First-principles data

crystal	space group	system	functional	remark	result
Cs2Y2Bi2S	I4/mmm	-	r²SCAN+rVV10	-	resistivity × MFP, worst axis 194 ×10⁻¹⁶ Ω m²
Zn$_{2}$SeS	R3m, No. 160	T = 300 K	r²SCAN	-	median mean free path of heat-carrying phonons 240 nm; median speed of heat-carrying phonons 2.6 km s⁻¹; median lifetime of heat-carrying phonons 86 ps
Sc3MoO6	R-3	at 600 K	r²SCAN+U	-	a-axis κ$_{ph}$ within one 100 nm crystallite 4.6 W/(m·K); κ$_{L}$ ∥ b (within one 100 nm grain) 4.6 W/(m·K); lattice thermal conductivity along the c axis within a single 100 nm grain 4.5 W/(m·K)
CsRbK$_{2}$OI$_{2}$	I4mm, No. 107	-	r²SCAN+rVV10	-	electric field gradient (EFG) V$_{zz}$ at oxygen nuclei -1.48 ×10²¹ V/m²; EFG asymmetry parameter η at the O site 0.00; O NQCC (absolute value) 0.915 MHz; position of the highest-frequency peak in the oxygen NQR spectrum 0.274 MHz
a-Si$_{18.2}$Al$_{10.5}$B$_{7.6}$O$_{63.6}$	-	-	r²SCAN+rVV10	a learned potential made the glass	average Al Born effective charge Z* 2.67 e; average B Born effective charge Z* 2.20 e; average O Born effective charge Z* -1.61 e; average Si Born effective charge Z* 3.16 e
Bi$_{2}$In$_{2}$Te$_{5}$	P$\bar{3}$m1, No. 164	-	r²SCAN+rVV10	without LO-TO splitting	highest phonon wavenumber at q = 0 (without LO–TO splitting) 149 1/cm
RbNb$_{2}$PSe$_{10}$	Pc, No. 7	-	r²SCAN+rVV10	-	conduction-band effective mass 4.00 m_0
Fe3Ni2Pd	Cmmm	-	r²SCAN	-	imaginary part of the interband dielectric function at 0.5 eV 16; imaginary part of the interband dielectric function at 0.75 eV 7.8; imaginary part of the interband dielectric function at 1 eV 10; imaginary part of the interband dielectric function at 1.25 eV 17; imaginary part of the interband dielectric function at 1.5 eV 26; imaginary part of the interband dielectric function at 2 eV 27
Ca$_{3}$RuO$_{6}$	C2/m, No. 12	cell parameters taken from Ba$_{3}$RuO$_{6}$	PBEsol+DMFT	-	maximum PM-phase persistent d-shell moment 1.558 μB; largest instantaneous d-electron local moment 2.160 μB
NiTiS$_{2}$	Pnma, No. 62	-	r²SCAN	-	L* 72; a* (CIELAB colour) 2; b* value 0.00; C* (CIELAB color) 2
AuBrF6	P21	-	r²SCAN+rVV10	-	specific heat capacity at constant volume c$_{V}$ (T = 298 K) 0.427 kJ/(kg K)
Cd$_{0.5}$Mg$_{0.5}$Se$_{0.9375}$Te$_{0.0625}$–Zn$_{0.5}$Mg$_{0.5}$Te heterointerface on a (001) Zn$_{0.9375}$Cd$_{0.0625}$Te substrate	-	-	HSE06 with spin–orbit coupling	-	CBO (Zn$_{0.5}$Mg$_{0.5}$Te − Cd$_{0.5}$Mg$_{0.5}$Se$_{0.9375}$Te$_{0.0625}$) 1.049 eV; VBO (Cd$_{0.5}$Mg$_{0.5}$Se$_{0.9375}$Te$_{0.0625}$ − Zn$_{0.5}$Mg$_{0.5}$Te) -0.789 eV; calculated E$_{g}$(Cd$_{0.5}$Mg$_{0.5}$Se$_{0.9375}$Te$_{0.0625}$) 2.163 eV; calculated E$_{g}$(Zn$_{0.5}$Mg$_{0.5}$Te) 2.422 eV